lithium thallium bismuth chloride Li2TlBiCl6 (R-3) by r2SCAN+rVV10 => nearest neighbours (Li–Cl) 2.53 Å, nearest neighbours (Bi–Cl) 2.71 Å, nearest neighbours (Tl–Cl) 3.18 Å
nickel bismuth telluride Ni2BiTe (P-6m2) by DFT-r2SCAN => states at the Fermi level per eV per atom of its element (Ni 3d) 0.74, states at the Fermi level per eV per atom of its element (Bi 6s) 0.090, states at the Fermi level per eV per atom of its element (Bi 6p) 0.30, states at the Fermi level per eV per atom of its element (Te 5s) 0.045, states at the Fermi level per eV per atom of its element (Te 5p) 0.49
intermetallic Zr7Pd3 (P63mc) by DFT-r2SCAN => reflectance (450 nm) 54 %, reflectance (550 nm) 55 %, reflectance (633 nm) 59 %, reflectance (650 nm) 60 %
calcium platinum boride CaPt3B (P4mm) by optPBE-vdW => volume 16 Å³ per atom
Cd3PBr2Cl (Pm) by PET-OMAD-S (machine-learned potential) (remark: without LO-TO splitting) => highest zone-center phonon 354 cm⁻¹
LaAu2Si (Cmcm) by DFT-r2SCAN => plasma frequency 3.80 eV, rms Fermi velocity 4.86 ×10⁵ m/s, resistivity times mean free path 17.5 ×10⁻¹⁶ Ω m², lowest plasma frequency 3.33 eV, highest plasma frequency 4.57 eV, resistivity times mean free path along best axis 12.4 ×10⁻¹⁶ Ω m²
orthorhombic CuTe(001)/monoclinic Nb2O5(001) contact by r2SCAN+rVV10 with HSE06 band edges (remark: this method failed a lab check: a barrier's change between two metals on one substrate) => electron barrier 0.311 eV, hole barrier 3.80 eV
lithium magnesium ruthenium hydride LiMg2RuH7 (P63/mmc), Mg(i) defect by r2SCAN with HSE06 band edges (remark: further charges may be stable) => transition level above valence band (+1/0) 3.66 eV, transition level below conduction band (+1/0) 0.88 eV
C9H10N4O4 (P-1) by r2SCAN+rVV10 => bulk over shear modulus 2.15, longitudinal sound speed 3.80 km/s, transverse sound speed 2.03 km/s, mean sound speed 2.27 km/s, Debye temperature 323 K, minimum lattice thermal conductivity 1.0 W/(m K)
C13H15Cl2NO2 (P-1) by r2SCAN+rVV10 => field gradient Vzz (N) 2.28 ×10²¹ V/m², field gradient's asymmetry (N) 0.65, quadrupole coupling size (N) 1.12 MHz, highest NQR line (N) 1.03 MHz
Nd2Cu(SO4)2(TeO3)2 (P-1) by DFT-r2SCAN => bulk modulus 52 GPa
indium selenide In3Se4 (R-3m) by r2SCAN+rVV10 => highest phonon frequency 202 cm-1, mean phonon frequency 119 cm-1, Debye temperature of the mean phonon frequency 229 K, widest phonon gap 6 cm-1, zero point energy 22.2 meV/atom, isochoric specific heat at 298 K 0.256 J/(g K)
intermetallic Li2AgSn (Fm-3m) by DFT (LDA) => formation energy -0.4 eV per atom
lithium barium rhenium nitride LiBa2ReN4 (P21/m), C(N) defect, Wyckoff position 2e at (0.38, 0.25, 0.63) by DFT-HSE06 => transition level above valence band (0/-1) 1.26 eV, transition level below conduction band (0/-1) 1.56 eV
cementite-type Cr3C by r2SCAN+SOC => magnetic anisotropy constant 0.11 MJ/m³, magnetic anisotropy energy 0.0088 meV per magnetic atom
novgorodovaite (Ca2(C2O4)Cl2·2H2O) by DFT-r2SCAN => highest phonon frequency 3517 cm-1, highest longitudinal phonon frequency at gamma 3517 cm-1, mean phonon frequency 763 cm-1, Debye temperature of the mean phonon frequency 1463 K, widest phonon gap 1748 cm-1, zero point energy 141.9 meV/atom
BaSrNF (R3m) by DFT-r2SCAN (remark: signs depend on the cell's orientation) => ions' part of the Pockels coefficient (r22) 5.02 pm/V, ions' part of the Pockels coefficient (r13) 4.65 pm/V, ions' part of the Pockels coefficient (r51) 1.81 pm/V, ions' part of the Pockels coefficient (r33) -1.48 pm/V
1L SnSe2 supported on Al(100) by r2SCAN+rVV10 with HSE06 band edges (remark: the sheet didn't stay whole; this method failed a lab check: a barrier's change between two contacts, against spectra) => electron barrier 0.07 eV, hole barrier 1.365 eV
intermetallic YAg3Zn2 (P63/mmc) by DFT-r2SCAN => shear modulus 25.4 GPa, Young's modulus 69.2 GPa, Poisson ratio 0.36, density 8.07 g/cm³, hydrostatic bulk modulus 79.9 GPa, universal anisotropy index 0.18
intermetallic Al3Ni2 (Immm), (100) plane strained biaxially by +1% by PET-MAD-S 1.6 (machine-learned potential) => energy relative to the unstrained cell 2.032 meV/atom, mean in-plane stress, positive in tension 2.378 GPa
Ca2BiSb2 (Immm) by DFT-HSE06 => density of states within about 0.2 eV of the Fermi level 0.365 states/eV per atom
BaRhPt2In4 (R-3m) by DFT-r2SCAN => electrons per atom (filled shells, In 5s) 1.2, band centre from the Fermi level (filled shells, In 5s) -5.80 eV, electrons per atom (filled shells, In 5p) 2.2, band centre from the Fermi level (filled shells, In 5p) -3.22 eV
SrZnSe2 (P-4m2) by G0W0@r2SCAN (with r2SCAN's spin-orbit coupling added) => calculated least direct gap by G0W0 with spin-orbit coupling 2.80 eV, calculated excess of the least direct gap over the band gap by G0W0 with spin-orbit coupling 0.30 eV
Li2VTeO6 (Pnn2) by DFT-r2SCAN => electron density of states mass 2.1 m_e, effective density of conduction states at 300 K 7.6e+19 per cm³, distance to the next conduction band of its spin 0.24 eV, hole mass 31 m_e, hole density of states mass 18 m_e, effective density of valence states at 300 K 1.9e+21 per cm³